Calculated properties

r2SCAN+D3(BJ) run on TeSe2 in C2 finished: volume of the conventional unit cell = 174.1 Å³, number of formula units Z = 2
DFT (r2SCAN) run on Li2Sn5 in P4/mbm finished: volume of the conventional unit cell (Z = 2) = 329.1 Å³
r2SCAN+rVV10 run on Cu5S4 in I-42m finished: volume of the conventional unit cell (18 atoms) = 290.5 Å³
RPBE run on L12 TaIr3 in Pm-3m finished: volume of the conventional unit cell = 61.09 Å³, number of formula units Z = 1
r2SCAN+U run on NaMn2F6 in Fdd2 finished: volume of the conventional unit cell (Z = 8) = 1063 Å³, volume per atom = 14.77 Å³
vdW-DF-cx run on Hf2ZnN in P63/mmc finished: volume of the conventional unit cell = 122.4 Å³, number of atoms in the cell = 8
DFT (r2SCAN) run on KTh2Te2Se in P-3m1 finished: volume of the conventional unit cell (6 atoms) = 198.0 Å³, volume per atom = 33.00 Å³
DFT (PBEsol) run on AgLiAl2Se4 in I-4 finished: volume of the conventional unit cell (Z = 2) = 374.9 Å³
DFT (PBEsol) run on Ge2HgS2Te in P-3m1 finished: volume of the conventional unit cell (Z = 1) = 129.4 Å³, volume per atom = 21.56 Å³
DFT (r2SCAN) run on BaSrYNbO6 in I-4 finished: volume of the conventional unit cell = 292.2 Å³, number of formula units Z = 2, volume per atom = 14.61 Å³
DFT (PBEsol) run on Hf2Ti4C3N3 in Cm finished: volume of the conventional unit cell (24 atoms) = 248.7 Å³
vdW-DF-cx run on AgNiPdSn in Amm2 finished: volume of the conventional unit cell = 253.4 Å³, number of atoms in the cell = 16
DFT (r2SCAN) run on CoRhGa2 in P4/mmm finished: volume of the conventional unit cell = 50.64 Å³, number of atoms in the cell = 4, volume per atom = 12.66 Å³
DFT (PBE) run on omeiite (OsAs2) finished: volume of the conventional unit cell = 104.2 Å³, number of formula units Z = 2
PET-MAD-S 1.6 (machine-learned potential) run on TaVO5 in Pm finished: volume of the conventional unit cell (Z = 1) = 87.60 Å³
DFT (r2SCAN) run on Ti4RhCu in Cmmm finished: volume of the conventional unit cell = 182.5 Å³, number of formula units Z = 2
DFT (r2SCAN) run on Li2BaY4Te6 in R3m finished: volume of the conventional unit cell (hexagonal axes, Z = 3) = 1155 Å³
SevenNet-l3i5 (machine-learned potential) run on LaCu2GeSi in I4mm finished: volume of the conventional unit cell = 177.2 Å³, number of atoms in the cell = 10, volume per atom = 17.72 Å³
PET-OMAD-S (machine-learned potential) run on Pb3ZnSe2Te2 in Amm2 finished: volume of the conventional unit cell = 480.4 Å³, number of formula units Z = 2
r2SCAN+SOC run on Rb2LiAu3 in P-3m1 finished: volume of the conventional unit cell = 192.6 Å³, number of formula units Z = 1
DFT (PBEsol) run on Co3Cu5 in Fmmm finished: volume of the conventional unit cell = 352.8 Å³, number of formula units Z = 4
SevenNet-l3i5 (machine-learned potential) run on CdSnZn2Te4 in Fmm2 finished: volume of the conventional unit cell = 1118 Å³, number of formula units Z = 4
DFT (r2SCAN) run on Hf2B2N in P-6m2 finished: volume of the conventional unit cell = 159.6 Å³, number of atoms in the cell = 15
DFT (PBEsol) run on Ni4AgCu in Amm2 finished: volume of the conventional unit cell = 139.5 Å³, number of formula units Z = 2
DFT (r2SCAN) run on KNiO2 in C2/m finished: volume of the conventional unit cell (16 atoms) = 275.0 Å³
DFT (r2SCAN) run on ScPdZn in Cmcm finished: volume of the conventional unit cell = 204.5 Å³, number of formula units Z = 4
PBE+D3(BJ) run on AlB2P3 in P3m1 finished: volume of the conventional unit cell = 183.1 Å³, number of formula units Z = 2
DFT (r2SCAN) run on LuMnGe2 in Cmmm finished: volume of the conventional unit cell = 857.3 Å³, number of formula units Z = 12
DFT (r2SCAN) run on Mn2Ti2CSi2 in I4/mmm (remark: doubtful) finished: volume of the conventional unit cell (14 atoms) = 178.5 Å³
DFT (PBEsol) run on Ru2AgCu3 in Amm2 finished: volume of the conventional unit cell (12 atoms) = 157.9 Å³
GFN1-xTB (tight binding) run on Al5As4Sb in Imm2 finished: volume of the conventional unit cell = 446.9 Å³, number of formula units Z = 2
DFT (PBE) run on zinc-blende gallium phosphide in F-43m finished: volume of the conventional unit cell (8 atoms) = 170.2 Å³